Q: What does r2SCAN give for Y₁₂Cu₅Sn [Immm, #71]?
A: The cell volume (36 atoms) is 935.3 Å³.

Task: estimate the HSE06 result for vulcanite CuTe [Pmmn, #59].
Answer: cell volume 97.72 Å³ and number of formula units Z 2